{"compound": "Al1 N1 Ti2", "space_group": "P63/mmc, no. 194", "method": "LDA", "cell volume V (Z = 2) [Å³]": 100.2}
{"compound": "Ca1 Rh4 Sn6", "space_group": "I-42m, no. 121", "method": "r²SCAN", "cell volume V (Z = 2) [Å³]": 466.6}
{"compound": "C12H24N2S2", "space_group": "P-1, no. 2", "method": "HSE06+D3", "cell volume V [Å³]": 357.7, "number of atoms in the cell": 40, "volume per atom [Å³]": 8.944}
{"compound": "CsKNaScF6", "space_group": "Pmmm", "method": "PET-MAD-S 1.6 (machine-learned potential)", "cell volume V (10 atoms) [Å³]": 162.0, "volume per atom [Å³]": 16.20}
{"compound": "Ni6In2C", "space_group": "Fm-3m", "method": "PBEsol", "cell volume V [Å³]": 420.2, "number of formula units Z": 4}
{"compound": "Ge2 Lu1 O6 Ta1", "space_group": "P4/mmm, no. 123", "method": "SevenNet-l3i5 (machine-learned potential)", "cell volume V [Å³]": 136.9, "number of atoms in the cell": 10}
{"compound": "Zr4AuSnC2", "space_group": "P-6m2", "method": "r2SCAN+D3(BJ)+SOC", "cell volume V [Å³]": 138.2, "number of formula units Z": 1}
{"compound": "Cd1 Mg1 Pb1 Sn1 Te4", "space_group": "P2/m, no. 10", "method": "PBEsol", "cell volume V [Å³]": 235.4, "number of atoms in the cell": 8, "volume per atom [Å³]": 29.42}
{"compound": "Au1 Fr2 I6 Mo1", "space_group": "Fm-3m, no. 225", "method": "HSE06", "cell volume V [Å³]": 1616, "number of formula units Z": 4, "volume per atom [Å³]": 40.40}
{"compound": "Cd7 Hg1 S16", "space_group": "R-3, no. 148", "method": "r2SCAN+rVV10", "cell volume V (hexagonal axes) [Å³]": 1518, "number of atoms in the cell": 72}
{"compound": "Pt3 Sc4", "space_group": "P4/mmm, no. 123", "method": "PBEsol", "cell volume V [Å³]": 134.7, "number of formula units Z": 1, "volume per atom [Å³]": 19.24}
{"compound": "Mo1 Se1 Te1", "space_group": "P3m1, no. 156", "method": "rVV10", "cell volume V [Å³]": 71.31, "number of atoms in the cell": 3, "volume per atom [Å³]": 23.77}